Calculated properties

TiGa4O8 (space group C2/m, monoclinic), evaluated at temperature T = 600 K by r2SCAN => κ_lat 4.8 W m-1 K-1, isotope-pure lattice thermal conductivity (LTC) 4.8 W m-1 K-1, phonon thermal conductivity for a grain size of 100 nm 4.0 W m-1 K-1, lattice component of thermal diffusivity 1.4 mm²/s, volumetric specific heat at constant volume 3.40 MJ/(m³ K), heat-capacity-weighted anharmonic phonon linewidth as a percentage of frequency 5.4
TaRhO4 (space group I4_1md, tetragonal), evaluated at temperature T = 300 K by r2SCAN => κ_lat 15 W m-1 K-1, isotope-pure lattice thermal conductivity (LTC) 16 W m-1 K-1, phonon thermal conductivity for a grain size of 100 nm 8.2 W m-1 K-1, lattice component of thermal diffusivity 5.7 mm²/s, volumetric specific heat at constant volume 2.71 MJ/(m³ K), heat-capacity-weighted anharmonic phonon linewidth as a percentage of frequency 1.0
PdSO4 (space group C2/c, monoclinic), evaluated at temperature T = 300 K by r2SCAN => κ_lat 7.0 W m-1 K-1, isotope-pure lattice thermal conductivity (LTC) 7.1 W m-1 K-1, phonon thermal conductivity for a grain size of 100 nm 4.7 W m-1 K-1, lattice component of thermal diffusivity 3.7 mm²/s, volumetric specific heat at constant volume 1.89 MJ/(m³ K), heat-capacity-weighted anharmonic phonon linewidth as a percentage of frequency 2.2
BaPtF (space group R-3m), at 300 K by r2SCAN => κ_lat 6.3 W m-1 K-1, isotope-pure lattice thermal conductivity (LTC) 6.4 W m-1 K-1, phonon thermal conductivity for a grain size of 100 nm 3.9 W m-1 K-1, lattice component of thermal diffusivity 3.7 mm²/s, volumetric specific heat at constant volume 1.72 MJ/(m³ K), heat-capacity-weighted anharmonic phonon linewidth as a percentage of frequency 2.4
Ba2P2Se6 (space group P2_1/c, monoclinic), evaluated at temperature T = 300 K by r2SCAN+rVV10 => lattice thermal conductivity along the a axis 0.92 W m-1 K-1, κ_lat (b axis) 0.84 W m-1 K-1, LTC along the c-axis 1.3 W m-1 K-1
U3MnK2O11 (space group R-3c, rhombohedral), evaluated at temperature T = 600 K by r2SCAN+U => κ_lat 1.4 W m-1 K-1, isotope-pure lattice thermal conductivity (LTC) 1.4 W m-1 K-1, phonon thermal conductivity for a grain size of 100 nm 1.3 W m-1 K-1, lattice component of thermal diffusivity 0.52 mm²/s, volumetric specific heat at constant volume 2.67 MJ/(m³ K), heat-capacity-weighted anharmonic phonon linewidth as a percentage of frequency 7.0
La4O4S3 (space group Amm2, orthorhombic), evaluated at temperature T = 300 K by r2SCAN => κ_lat 5.8 W m-1 K-1, isotope-pure lattice thermal conductivity (LTC) 5.9 W m-1 K-1, phonon thermal conductivity for a grain size of 100 nm 3.8 W m-1 K-1, lattice component of thermal diffusivity 3.2 mm²/s, volumetric specific heat at constant volume 1.81 MJ/(m³ K), heat-capacity-weighted anharmonic phonon linewidth as a percentage of frequency 1.7
Sr3TeS2 (space group P-3m1, trigonal), evaluated at temperature T = 600 K by r2SCAN+rVV10 => lattice thermal conductivity along the a axis 2.2 W m-1 K-1, κ_lat (b axis) 2.2 W m-1 K-1, LTC along the c-axis 2.3 W m-1 K-1